orthorhombic Y₂Ga₃Si in Pmm2 | r²SCAN | elastic constant (C44) 71.9 GPa | elastic constant (C55) 65.4 GPa | elastic constant (C66) 66.4 GPa